{"formula": "Sc₄Pd₅Au", "sg": "C2/m", "xc": "r2SCAN", "E_above_hull [meV per atom]": 46, "atomisation energy per atom [eV atom⁻¹]": 4.87, "DOS at the Fermi level [per eV per atom]": 0.61, "bare Sommerfeld coefficient [mJ/(mol K²)]": 14.3, "crystallographic density D_x [g cm⁻³]": 8.69, "ΔH_f (incl. SOC) [eV atom⁻¹]": -0.868}
{"formula": "SrRhCd₂", "sg": "Cmcm", "xc": "r2SCAN", "E_above_hull [meV per atom]": 23, "atomisation energy per atom [eV atom⁻¹]": 2.70, "DOS at the Fermi level [per eV per atom]": 0.47, "bare Sommerfeld coefficient [mJ/(mol K²)]": 4.40, "crystallographic density D_x [g cm⁻³]": 7.29}
{"formula": "Y4PdAu2Zn", "sg": "R-3m", "case": "-1% uniaxial strain along [11-20]", "xc": "PBEsol+DMFT", "Sommerfeld constant [mJ/(mol K²)]": 9.456}
{"formula": "La₂GaSn₈", "sg": "P4/mmm", "xc": "r2SCAN", "E_above_hull [meV per atom]": 115, "atomisation energy per atom [eV atom⁻¹]": 3.65, "DOS at the Fermi level [per eV per atom]": 0.53, "bare Sommerfeld coefficient [mJ/(mol K²)]": 13.6, "crystallographic density D_x [g cm⁻³]": 7.00, "ΔH_f (incl. SOC) [eV atom⁻¹]": -0.312}
{"formula": "CdHgS₂", "sg": "I-42d", "xc": "PET-OMAD-S (machine-learned potential)", "lowest optical phonon frequency at Γ (imaginary shown as negative) [cm⁻¹]": 29.93, "mean linear thermal expansivity at 300 K [ppm/K]": 2.046, "Gruneisen gamma at 300 K": 0.235, "C_p at 300 K [J/(mol K)]": 93.44, "entropy at 298.15 K [J/(mol K)]": 162.40}
{"formula": "Rb2NbI6", "sg": "Fm-3m", "xc": "PBEsol+DMFT", "Sommerfeld constant [mJ/(mol K²)]": 63.054}
{"formula": "BaMgSi", "sg": "P4/nmm", "xc": "r2SCAN", "E_above_hull [meV per atom]": 0.0, "atomisation energy per atom [eV atom⁻¹]": 3.28, "DOS at the Fermi level [per eV per atom]": 0.08, "bare Sommerfeld coefficient [mJ/(mol K²)]": 0.60, "crystallographic density D_x [g cm⁻³]": 3.70, "lab value": "density 3.76 g/cm³ (anti-PbFCl type, from cell volume, X-ray)"}
{"formula": "CrRh₂", "sg": "Cmcm", "xc": "r2SCAN", "E_above_hull [meV per atom]": 47, "atomisation energy per atom [eV atom⁻¹]": 4.90, "DOS at the Fermi level [per eV per atom]": 0.88, "bare Sommerfeld coefficient [mJ/(mol K²)]": 6.21, "crystallographic density D_x [g cm⁻³]": 10.56}
{"formula": "GaAl₅N₅As", "sg": "R3", "xc": "PET-OMAD-S (machine-learned potential)", "lowest optical phonon frequency at Γ (imaginary shown as negative) [cm⁻¹]": 144.3, "mean linear thermal expansivity at 300 K [ppm/K]": 3.775, "Gruneisen gamma at 300 K": 0.739, "C_p at 300 K [J/(mol K)]": 211.7, "entropy at 298.15 K [J/(mol K)]": 177.8}
{"formula": "YGe", "sg": "Pnma", "xc": "r2SCAN", "heat capacity C_v at 50 K [J/(mol K)]": 14.8, "heat capacity C_v at 100 K [J/(mol K)]": 34.4, "heat capacity C_v at 200 K [J/(mol K)]": 45.2, "heat capacity C_v at 298 K [J/(mol K)]": 47.6, "heat capacity C_v at 600 K [J/(mol K)]": 49.4, "heat capacity C_v at 1000 K [J/(mol K)]": 49.6}
{"formula": "CaRh₆Si₃As", "sg": "P-6m2", "xc": "r2SCAN, quasi-harmonic to first order, at constant pressure, with the electrons' part, if any", "r2SCAN-calculated heat capacity Cp at 300 K [J/(mol K)]": 256}
{"formula": "LiSr₃TaO₆", "sg": "R-3c", "xc": "r2SCAN", "heat capacity C_v at 50 K [J/(mol K)]": 52, "heat capacity C_v at 100 K [J/(mol K)]": 120, "heat capacity C_v at 200 K [J/(mol K)]": 195, "heat capacity C_v at 298 K [J/(mol K)]": 229, "heat capacity C_v at 600 K [J/(mol K)]": 261, "heat capacity C_v at 1000 K [J/(mol K)]": 270}
{"formula": "Hf₂TiIr₃", "sg": "Immm", "xc": "r2SCAN", "E_above_hull [meV per atom]": 0.0, "atomisation energy per atom [eV atom⁻¹]": 7.50, "DOS at the Fermi level [per eV per atom]": 0.36, "bare Sommerfeld coefficient [mJ/(mol K²)]": 5.10, "crystallographic density D_x [g cm⁻³]": 16.09, "ΔH_f (incl. SOC) [eV atom⁻¹]": -1.039}
{"formula": "Sc₆VBi₂", "sg": "P-62m", "xc": "r2SCAN", "E_above_hull [meV per atom]": 14, "atomisation energy per atom [eV atom⁻¹]": 4.14, "DOS at the Fermi level [per eV per atom]": 0.60, "bare Sommerfeld coefficient [mJ/(mol K²)]": 12.69, "crystallographic density D_x [g cm⁻³]": 5.71, "ΔH_f (incl. SOC) [eV atom⁻¹]": -0.406}
{"formula": "BaFe2P2", "sg": "I4/mmm", "xc": "r2SCAN", "vib. entropy (50 K) [J/(mol K)]": 15.0, "vib. entropy (100 K) [J/(mol K)]": 47.5, "vib. entropy (200 K) [J/(mol K)]": 106.5, "vib. entropy (298 K) [J/(mol K)]": 149.5, "vib. entropy (600 K) [J/(mol K)]": 232.0, "vib. entropy (1000 K) [J/(mol K)]": 295.0}
{"formula": "Y₂Mg₃Ga₂", "sg": "C2/m", "xc": "r2SCAN", "E_above_hull [meV per atom]": 88, "atomisation energy per atom [eV atom⁻¹]": 3.13, "DOS at the Fermi level [per eV per atom]": 0.64, "bare Sommerfeld coefficient [mJ/(mol K²)]": 10.57, "crystallographic density D_x [g cm⁻³]": 3.96}
{"formula": "Ti₄SiB", "sg": "P4/mcc", "xc": "r2SCAN", "E_above_hull [meV per atom]": 104, "atomisation energy per atom [eV atom⁻¹]": 5.50, "DOS at the Fermi level [per eV per atom]": 0.83, "bare Sommerfeld coefficient [mJ/(mol K²)]": 11.76, "crystallographic density D_x [g cm⁻³]": 4.54}
{"formula": "Nb₂RhAu₂", "sg": "Immm", "xc": "r2SCAN", "E_above_hull [meV per atom]": 24, "atomisation energy per atom [eV atom⁻¹]": 5.29, "DOS at the Fermi level [per eV per atom]": 0.62, "bare Sommerfeld coefficient [mJ/(mol K²)]": 7.30, "crystallographic density D_x [g cm⁻³]": 13.66, "ΔH_f (incl. SOC) [eV atom⁻¹]": -0.283}
{"formula": "Co₇₂B₉P₁₉ metallic glass", "xc": "r2SCAN", "remark": "a learned potential made the glass", "vibrational entropy at 300 K [k_B per atom]": 3.13, "zero-point energy (ZPE) [meV per atom]": 46.2}
{"formula": "Sr₂PbZrO₆", "sg": "P2₁/c", "xc": "r2SCAN", "heat capacity C_v at 50 K [J/(mol K)]": 42, "heat capacity C_v at 100 K [J/(mol K)]": 104, "heat capacity C_v at 200 K [J/(mol K)]": 176, "heat capacity C_v at 298 K [J/(mol K)]": 208, "heat capacity C_v at 600 K [J/(mol K)]": 237, "heat capacity C_v at 1000 K [J/(mol K)]": 245}
{"formula": "TmScRh₂Te₂", "sg": "P-4m2", "case": "element: Te", "xc": "PBEsol, harmonic, at constant volume", "constant-volume heat capacity at 298 K (PBEsol, harmonic approximation) [J/(mol K)]": 142.8}
{"formula": "Hf2RuAu", "sg": "P4/mmm", "xc": "r2SCAN", "E_above_hull [meV per atom]": 101, "atomisation energy per atom [eV atom⁻¹]": 6.23, "DOS at the Fermi level [per eV per atom]": 0.61, "bare Sommerfeld coefficient [mJ/(mol K²)]": 5.72, "crystallographic density D_x [g cm⁻³]": 14.96, "ΔH_f (incl. SOC) [eV atom⁻¹]": -0.645}
{"formula": "BaSr₆Mg₂", "sg": "P4/mmm", "xc": "r2SCAN", "E_above_hull [meV per atom]": 87, "atomisation energy per atom [eV atom⁻¹]": 1.76, "DOS at the Fermi level [per eV per atom]": 0.93, "bare Sommerfeld coefficient [mJ/(mol K²)]": 19.80, "crystallographic density D_x [g cm⁻³]": 2.55}
{"formula": "ZrV₄Ru₅", "sg": "P4/mmm", "xc": "r2SCAN", "E_above_hull [meV per atom]": 45, "atomisation energy per atom [eV atom⁻¹]": 5.95, "DOS at the Fermi level [per eV per atom]": 0.87, "bare Sommerfeld coefficient [mJ/(mol K²)]": 20.6, "crystallographic density D_x [g cm⁻³]": 9.34}